DFT results

ZrO2 (zirconium dioxide) (P42/nmc, #137); SevenNet-l3i5 (machine-learned potential); cell volume V (Z = 2): 70.47 Å³